DFT results

formula, space group, functional, result
As2Br2ClHg6, P-1, r2SCAN+rVV10, mercury 5d density of states at the Fermi energy per eV per mercury atom 0.007; arsenic 4s density of states at the Fermi energy per eV per arsenic atom 0.013; arsenic 4p density of states at the Fermi energy per eV per arsenic atom 0.19; bromine 4p density of states at the Fermi energy per eV per bromine atom 0.017; chlorine 3p density of states at the Fermi energy per eV per chlorine atom 0.042
Ag4Ga2Zn, Immm, r²SCAN, silver 4d density of states at the Fermi energy per eV per silver atom 0.041; zinc 3d density of states at the Fermi energy per eV per zinc atom 0.004; gallium 4s density of states at the Fermi energy per eV per gallium atom 0.098; gallium 4p density of states at the Fermi energy per eV per gallium atom 0.30
La7PtRh4, Cm, r²SCAN, lanthanum 5d density of states at the Fermi energy per eV per lanthanum atom 0.74; lanthanum 4f density of states at the Fermi energy per eV per lanthanum atom 0.071; rhodium 4d density of states at the Fermi energy per eV per rhodium atom 0.14; platinum 5d density of states at the Fermi energy per eV per platinum atom 0.061
NiRhSnY, F-43m, r²SCAN, yttrium 4d density of states at the Fermi energy per eV per yttrium atom 0.32; nickel 3d density of states at the Fermi energy per eV per nickel atom 0.62; rhodium 4d density of states at the Fermi energy per eV per rhodium atom 0.60; tin 5s density of states at the Fermi energy per eV per tin atom 0.027; tin 5p density of states at the Fermi energy per eV per tin atom 0.32
Au3Ga2Y, C2/m, r²SCAN, yttrium 4d density of states at the Fermi energy per eV per yttrium atom 0.48; gold 5d density of states at the Fermi energy per eV per gold atom 0.079; gallium 4s density of states at the Fermi energy per eV per gallium atom 0.057; gallium 4p density of states at the Fermi energy per eV per gallium atom 0.33
AlAu6La, P4/mmm, r²SCAN, lanthanum 5d density of states at the Fermi energy per eV per lanthanum atom 0.56; lanthanum 4f density of states at the Fermi energy per eV per lanthanum atom 0.087; gold 5d density of states at the Fermi energy per eV per gold atom 0.077; aluminum 3p density of states at the Fermi energy per eV per aluminum atom 0.42
LaMg2Y, Fm-3m, r²SCAN, lanthanum 5d density of states at the Fermi energy per eV per lanthanum atom 1.77; lanthanum 4f density of states at the Fermi energy per eV per lanthanum atom 0.17; yttrium 4d density of states at the Fermi energy per eV per yttrium atom 1.59
CoGe2Tm2, C2/m, r²SCAN, thulium 5d density of states at the Fermi energy per eV per thulium atom 0.44; cobalt 3d density of states at the Fermi energy per eV per cobalt atom 0.88; germanium 4s density of states at the Fermi energy per eV per germanium atom 0.012; germanium 4p density of states at the Fermi energy per eV per germanium atom 0.19
Co3Zn10, Fmm2, r²SCAN, cobalt 3d density of states at the Fermi energy per eV per cobalt atom 0.81; zinc 3d density of states at the Fermi energy per eV per zinc atom 0.006
CuMg3PdY3Zn, P-6, r²SCAN, yttrium 4d density of states at the Fermi energy per eV per yttrium atom 1.33; palladium 4d density of states at the Fermi energy per eV per palladium atom 0.12; copper 3d density of states at the Fermi energy per eV per copper atom 0.076; zinc 3d density of states at the Fermi energy per eV per zinc atom 0.014
AlAu3, Pmmn, r²SCAN, gold 5d density of states at the Fermi energy per eV per gold atom 0.089; aluminum 3p density of states at the Fermi energy per eV per aluminum atom 0.37
Hf4AgAu, P4/mmm, r²SCAN, hafnium 5d density of states at the Fermi energy per eV per hafnium atom 0.28; silver 4d density of states at the Fermi energy per eV per silver atom 0.030; gold 5d density of states at the Fermi energy per eV per gold atom 0.043
IrMnPt14, Amm2, r²SCAN, manganese 3d density of states at the Fermi energy per eV per manganese atom 0.33; iridium 5d density of states at the Fermi energy per eV per iridium atom 2.06; platinum 5d density of states at the Fermi energy per eV per platinum atom 1.47
Co2Zr3, C2/m, r²SCAN, zirconium 4d density of states at the Fermi energy per eV per zirconium atom 0.71; cobalt 3d density of states at the Fermi energy per eV per cobalt atom 0.42
AuFe2Pd, P4/mmm, r²SCAN, iron 3d density of states at the Fermi energy per eV per iron atom 0.74; palladium 4d density of states at the Fermi energy per eV per palladium atom 0.24; gold 5d density of states at the Fermi energy per eV per gold atom 0.12
B6Rh8Sr3, Fmmm, r²SCAN, strontium 4d density of states at the Fermi energy per eV per strontium atom 0.13; rhodium 4d density of states at the Fermi energy per eV per rhodium atom 0.28; boron 2p density of states at the Fermi energy per eV per boron atom 0.25
AlFe2Pd8, C2/m, r²SCAN, iron 3d density of states at the Fermi energy per eV per iron atom 0.82; palladium 4d density of states at the Fermi energy per eV per palladium atom 0.29; aluminum 3p density of states at the Fermi energy per eV per aluminum atom 0.34
Ca2Ge3Ir4Zr, P-4m2, r²SCAN, calcium 3d density of states at the Fermi energy per eV per calcium atom 0.35; zirconium 4d density of states at the Fermi energy per eV per zirconium atom 0.65; iridium 5d density of states at the Fermi energy per eV per iridium atom 0.39; germanium 4s density of states at the Fermi energy per eV per germanium atom 0.050; germanium 4p density of states at the Fermi energy per eV per germanium atom 0.32
Mg5In4, I4/mmm, r²SCAN, indium 5s density of states at the Fermi energy per eV per indium atom 0.12; indium 5p density of states at the Fermi energy per eV per indium atom 0.46
ErRe2, P63/mmc, r²SCAN, erbium 5d density of states at the Fermi energy per eV per erbium atom 0.36; rhenium 5d density of states at the Fermi energy per eV per rhenium atom 0.75
IrLa4Sn2, C2/m, r²SCAN, lanthanum 5d density of states at the Fermi energy per eV per lanthanum atom 1.11; lanthanum 4f density of states at the Fermi energy per eV per lanthanum atom 0.096; iridium 5d density of states at the Fermi energy per eV per iridium atom 0.16; tin 5s density of states at the Fermi energy per eV per tin atom 0.029; tin 5p density of states at the Fermi energy per eV per tin atom 0.33
InPd6Sr12, Im-3, r²SCAN, strontium 4d density of states at the Fermi energy per eV per strontium atom 0.47; palladium 4d density of states at the Fermi energy per eV per palladium atom 0.082; indium 5s density of states at the Fermi energy per eV per indium atom 0.009; indium 5p density of states at the Fermi energy per eV per indium atom 1.02
MgSc2Sn2, P4/mbm, r²SCAN, scandium 3d density of states at the Fermi energy per eV per scandium atom 0.66; tin 5s density of states at the Fermi energy per eV per tin atom 0.005; tin 5p density of states at the Fermi energy per eV per tin atom 0.16
RhRuSe4, P21/c, r²SCAN, rhodium 4d density of states at the Fermi energy per eV per rhodium atom 1.05; ruthenium 4d density of states at the Fermi energy per eV per ruthenium atom 0.56; selenium 4p density of states at the Fermi energy per eV per selenium atom 0.32